Computed values

## AgBaBiTe3 (No. 11)
r²SCAN shifted to the HSE06 gap with spin–orbit coupling results
b-axis refractive index at 589 nm: 3.93
n (λ = 589 nm, E nearly ⊥ bc): 3.87
589 nm refractive index for polarization 9° off the c-axis: 4.39

## CaPdSb (No. 62)
DFT-r2SCAN results
reflectivity (450 nm): 38 %
reflectivity (550 nm): 33 %
reflectivity (633 nm): 25 %
reflectivity (650 nm): 24 %

## AsCuSr (No. 129)
DFT-PBEsol results
computed band gap Eg: 0.0 eV

## AlRb3Sb2 (No. 72)
r²SCAN+rVV10 results
magnitude of the Sb quadrupole coupling constant: 234 MHz
highest ν_NQR(Sb): 69.4 MHz

## SrIrSn (C2/m)
DFT-r2SCAN results
⟨V_Bader⟩(Sr): 20.2 Å³
⟨V_Bader⟩(Ir): 28.1 Å³
⟨V_Bader⟩(Sn): 30.9 Å³

## CaSb (No. 194)
r²SCAN+rVV10 results
minimum Sb–Sb interatomic distance: 3.16 Å
distance between the nearest calcium and antimony atoms: 3.21 Å

## Be2CaTe3 (No. 9)
Boltzmann equation in r²SCAN results
relative coherence contribution to the lattice thermal conductivity at 300 K (BTE, r2SCAN): 3.70 %
ratio of κL in the most conductive direction to that in the least conductive at 300 K (Boltzmann transport, r²SCAN): 1.31
r2SCAN phonon thermal conductivity κph in the direction of poorest heat conduction at 300 K: 2.27 W m⁻¹ K⁻¹
mean relative spectral width of the phonon modes at 300 K from Boltzmann transport theory at the r²SCAN level: 1.89 %
average lattice thermal conductivity at 300 K from the Boltzmann transport equation with r2SCAN: 2.53 W m⁻¹ K⁻¹

## C2GeNb4S (No. 187)
DFT-r2SCAN results
resistivity–mean free path product along the worst axis: 12.9 ×10⁻¹⁶ Ω m²